First-principles data

[DFT (r2SCAN)] In₃IrTi₁₂ in P4/mmm, tetragonal: site-projected magnetic moment of Ir = -0.13 μ_B
[DFT (r2SCAN)] YHf2Zn9 in R-3m: site-projected magnetic moment of Y = 0.08 μ_B, site-projected magnetic moment of Hf = 0.44 μ_B
[r2SCAN+U] BaPuTi2O6 in P4/mmm: site-projected magnetic moment of Pu = 4.80 μ_B, site-projected magnetic moment of Ti = 0.32 μ_B
[r2SCAN+U] PuUCl₆ in R3̄, rhombohedral: site-projected magnetic moment of U = 2.70 μ_B, site-projected magnetic moment of Pu = 4.75 μ_B
[r2SCAN+U] CrEuF₆ in Fm3̄m, cubic: site-projected magnetic moment of Eu = 5.91 μ_B, site-projected magnetic moment of Cr = 2.37 μ_B
[DFT (r2SCAN)] MnCuCe₂S₅ in Cmc2₁, orthorhombic: site-projected magnetic moment of Cu = -0.12 μ_B, site-projected magnetic moment of Mn = 4.15 μ_B